Calculated properties

1. ScInGa2O6 [R3]: DFT (PBEsol) unit cell volume (hexagonal axes) 329.6 Å³, number of formula units Z 3, volume per atom 10.99 Å³
2. SnSi3Ge4 [Amm2, no. 38]: GFN1-xTB (tight binding) unit cell volume (16 atoms) 386.1 Å³, volume per atom 24.13 Å³
3. La2YO2 [I4/mmm]: DFT (LDA) unit cell volume (10 atoms) 268.2 Å³
4. Ca2ScZn3 [Cmmm, no. 65]: DFT (r2SCAN) unit cell volume 530.4 Å³, number of formula units Z 4
5. GaAl2P3 [C222_1, no. 20]: DFT (r2SCAN) unit cell volume 489.8 Å³, number of formula units Z 4
6. Ba2BiAs2 [Immm, no. 71]: r2SCAN+rVV10 unit cell volume 314.4 Å³, number of formula units Z 2
7. HfTiSiGeO8 [I-4m2, no. 119]: MACE-MPA-0 (machine-learned potential) unit cell volume 261.8 Å³, number of atoms in the cell 24
8. NaAsS2 [P21/c]: PBE0 unit cell volume (16 atoms) 387.5 Å³, volume per atom 24.22 Å³
9. InGaAl4SbAs5 [Cm, no. 8]: DFT (r2SCAN) unit cell volume 595.3 Å³, number of atoms in the cell 24, volume per atom 24.81 Å³
10. NaLuCdTe3 [Cmcm]: r2SCAN+rVV10 unit cell volume (Z = 4) 736.6 Å³
11. antifluorite magnesium plumbide: AM05 unit cell volume (Z = 4) 325.4 Å³, volume per atom 27.12 Å³
12. Ag3TlGa2Se6 [I-4, no. 82]: DFT (PBEsol) unit cell volume (Z = 4) 1230 Å³